Calculated properties

We ran LAK on W2Nb2S4Te3Se (Pm) and found that its density of electronic states g(E) within roughly 0.4 eV on either side of the Fermi level is 0.385 states/eV per atom.
When Ti3FeIrGa3 (P-6, hexagonal) is calculated with AM05, the density of electronic states g(E) within roughly 0.4 eV on either side of the Fermi level is 0.573 states/eV per atom.